DFT results

| formula | space group | functional | remark | result | expt. |
|---|---|---|---|---|---|
| MnH2I2 | C2/m, no. 12 | r2SCAN+U+rVV10 | - | energy above hull (E_hull) 15 meV atom⁻¹; ρ_calc 3.86 g/cm³; ΔH_f (incl. SOC) -0.483 eV/atom | - |
| CsIrF6 | R-3 | r²SCAN | - | energy above hull (E_hull) 0.0 meV atom⁻¹; cohesion energy 3.80 eV/atom; ρ_calc 5.16 g/cm³; ΔH_f (incl. SOC) -2.188 eV/atom | - |
| Nd3CuGeSe7 | P6_3, no. 173 | r2SCAN+rVV10 | 4f levels left out | energy above hull (E_hull) 0.0 meV atom⁻¹; ρ_calc 6.34 g/cm³ | density 6.403 g/cm³ (hexagonal, calculated from X-ray cell) |
| TbAc2InO6 (terbium actinium indium oxide) | P2_1/c, no. 14 | r²SCAN | 4f levels left out | energy above hull (E_hull) 3 meV atom⁻¹; ρ_calc 8.85 g/cm³; ΔH_f (incl. SOC) -3.240 eV/atom | - |
| C12H14N2O2S2 | P-1, no. 2 | r2SCAN+rVV10 | - | energy above hull (E_hull) 181 meV atom⁻¹; cohesion energy 4.75 eV/atom; ρ_calc 1.52 g/cm³ | - |
| Sr3C3Te | P-6m2, no. 187 | r²SCAN | - | energy above hull (E_hull) 87 meV atom⁻¹; cohesion energy 4.98 eV/atom; ρ_calc 4.17 g/cm³; ΔH_f (incl. SOC) -0.617 eV/atom | - |
| Cs2HfCl5F | I4mm, no. 107 | r2SCAN+rVV10 | - | energy above hull (E_hull) 20 meV atom⁻¹; cohesion energy 4.37 eV/atom; ρ_calc 4.00 g/cm³; ΔH_f (incl. SOC) -2.623 eV/atom | - |
| BiSc2SbO8 | Cmmm | r²SCAN | - | energy above hull (E_hull) 21 meV atom⁻¹; cohesion energy 5.31 eV/atom; ρ_calc 6.15 g/cm³; ΔH_f (incl. SOC) -2.304 eV/atom | - |
| Na3TaSeS3 | R3m, no. 160 | r2SCAN+rVV10 | - | energy above hull (E_hull) 109 meV atom⁻¹; cohesion energy 4.14 eV/atom; ρ_calc 2.16 g/cm³; ΔH_f (incl. SOC) -1.185 eV/atom | - |
| Sb2TeI | R-3m | r2SCAN+rVV10 | - | energy above hull (E_hull) 25 meV atom⁻¹; cohesion energy 2.56 eV/atom; ρ_calc 5.76 g/cm³; ΔH_f (incl. SOC) -0.163 eV/atom | - |
| K7CaLu2B15O30 | R32 | r²SCAN | - | energy above hull (E_hull) 0.0 meV atom⁻¹; cohesion energy 6.28 eV/atom; ρ_calc 2.91 g/cm³ | - |
| Sr2Fe2OS2F2 | I4/mmm | r²SCAN | - | energy above hull (E_hull) 23 meV atom⁻¹; cohesion energy 4.99 eV/atom; ρ_calc 4.62 g/cm³ | - |
| BaErCuSe3 (barium erbium copper selenide) | Cmcm, no. 63 | r2SCAN+rVV10 | 4f levels left out | energy above hull (E_hull) 0.0 meV atom⁻¹; ρ_calc 6.69 g/cm³ | - |
| K2LiSrBr5 (potassium lithium strontium bromide) | Cmc2_1, no. 36 | r2SCAN+rVV10 | - | energy above hull (E_hull) 20 meV atom⁻¹; cohesion energy 3.49 eV/atom; ρ_calc 3.37 g/cm³ | - |
| KTl2HoCl6 (potassium thallium holmium chloride) | R-3, no. 148 | r2SCAN+rVV10 | 4f levels left out | energy above hull (E_hull) 36 meV atom⁻¹; ρ_calc 4.39 g/cm³; ΔH_f (incl. SOC) -2.009 eV/atom | - |
| Zn2InTaN4 (zinc indium tantalum nitride) | Pmn2_1, no. 31 | r²SCAN | - | energy above hull (E_hull) 0.0 meV atom⁻¹; cohesion energy 4.61 eV/atom; ρ_calc 7.56 g/cm³; ΔH_f (incl. SOC) -0.550 eV/atom | - |